Formula; Space group; System; Theory; Magnetic moment [μB per atom]
Sc₃O; P6₃22, No. 182; -; r2SCAN; 0.0
Sc₃Co₄Al; Pmmm, No. 47; -; r2SCAN; 0.0
BaIn₂Ge₂; P3̄m1, No. 164; -; r2SCAN; 0.0
V₄FeRh; P4/mmm, No. 123; -; r2SCAN; 0.2
MgHg₂ZnSe₄; I4̄2m, No. 121; -; r2SCAN+rVV10; 0.0
Cr₃Pt₅; Cmmm, No. 65; -; r2SCAN; 0.4
NiPtZn; Amm2, No. 38; -; r2SCAN; 0.1
CsCa₈Ga₈GeTa₃Si₆O₄₂; P1, No. 1; -; r2SCANh; 0.0
Y₆Te₅Se; C2/m, No. 12; -; r2SCAN; 0.0
NiAlS₂(110); I4̄2d, No. 122; 7.3 Å film; HSEsol; 0.2
Ag₆CuF₁₂; R3̄, No. 148; -; r2SCAN; 0.1
Fr₂NpI₆; Fm3̄m, No. 225; -; r2SCAN+rVV10; 0.0
CoGaV3Se8; R3m; -; r2SCAN; 0.0
Na₄Mn₃TiSe₈; R3̄m, No. 166; -; r2SCAN; 0.8
CeCoIn₅; P4/mmm, No. 123; -; r2SCAN; 0.0
La₂AgGa; P4/mmm, No. 123; -; r2SCAN; 0.1